Calculated properties

## 3c-Fe7Se8
r²SCAN results
volume magnetization μ0M: 0.17 T
expt.: Fe7Se8 (NiAs type): saturation magnetisation 0.088 T

## K3PaU3S8 (R-3m)
r2SCAN+rVV10 results
volume magnetization μ0M: 0.27 T
spin polarization of the density of states at the Fermi level: 100 %

## EuCu(SeO3)2 (#15)
r2SCAN+U results
volume magnetization μ0M: 0.47 T
spin polarization of the density of states at the Fermi level: 100 %

## C10H12Br4CuN2 (#15)
r2SCAN+rVV10 results
volume magnetization μ0M: 0.031 T

## TaFeCoPt (#47)
r²SCAN results
volume magnetization μ0M: 0.42 T
spin polarization of the density of states at the Fermi level: -79 %

## Mn3BrCl7 (#156)
r2SCAN+U+rVV10 results
volume magnetization μ0M: 0.57 T
spin polarization of the density of states at the Fermi level: 100 %

## Y3SbS (#62)
r2SCAN+rVV10 results
volume magnetization μ0M: 0.042 T
spin polarization of the density of states at the Fermi level: 17 %

## Na3Ce2NpSe6 (#12)
r2SCAN+rVV10 results
volume magnetization μ0M: 0.21 T

## Pd7Au (#225)
r²SCAN results
volume magnetization μ0M: 0.21 T
spin polarization of the density of states at the Fermi level: -49 %

## MoPt9Zn2 (#123)
r²SCAN results
volume magnetization μ0M: 0.025 T
spin polarization of the density of states at the Fermi level: 6 %

## Rb2UBr2Cl4 (#12)
r2SCAN+U results
volume magnetization μ0M: 0.075 T

## EuP5O14 (#14)
r²SCAN results
volume magnetization μ0M: 0.27 T

## Co3Al (#225)
r²SCAN results
volume magnetization μ0M: 1.25 T
spin polarization of the density of states at the Fermi level: -56 %

## La6C2N (C2/m)
r2SCAN+rVV10 results
volume magnetization μ0M: 0.034 T
spin polarization of the density of states at the Fermi level: 2 %

## Y7Ni16 (I-42m)
r²SCAN results
volume magnetization μ0M: 0.025 T
spin polarization of the density of states at the Fermi level: -19 %

## RaEuCl4 (P4/mmm)
r2SCAN+rVV10 results
volume magnetization μ0M: 0.44 T

## Co2PdP (#63)
r²SCAN results
volume magnetization μ0M: 0.55 T
spin polarization of the density of states at the Fermi level: -28 %

## Cs3KCa2F9 (#164)
r²SCAN results
volume magnetization μ0M: 0.038 T
spin polarization of the density of states at the Fermi level: -100 %

## FeCoNi (#107)
r²SCAN results
volume magnetization μ0M: 1.92 T
spin polarization of the density of states at the Fermi level: -54 %
expt.: FeCoNi (Fm-3m): saturation magnetisation 1.316 T (polycrystal)

## LiCe(BH4)3Cl (I-43m)
r²SCAN results
volume magnetization μ0M: 0.058 T

## Ni5Rh2Pt2 (#12)
r²SCAN results
volume magnetization μ0M: 0.73 T
spin polarization of the density of states at the Fermi level: -61 %

## K2NiPt3O6 (#166)
r2SCAN+U results
volume magnetization μ0M: 0.24 T
spin polarization of the density of states at the Fermi level: -98 %

## NaPuMoO4(SO4) (#82)
r2SCAN+U results
volume magnetization μ0M: 0.38 T

## VSb3Se8 (#166)
r2SCAN+rVV10 results
volume magnetization μ0M: 0.072 T
spin polarization of the density of states at the Fermi level: -16 %